Calculated properties

Calculations on zinc-blende GaN in F-43m with r2SCAN yield an average LO phonon energy of 91 meV.
With r2SCAN, we obtain for Mg₂TaN₃ in Cmc2₁ an average LO phonon energy of 88 meV.
Calculations on Sr₃Al₃N₅ in P1̄ with r2SCAN yield an average LO phonon energy of 53 meV.
With r2SCAN+rVV10 and r2SCAN, we obtain for AgCu2TaSe4 in P-42m an average LO phonon energy of 25 meV.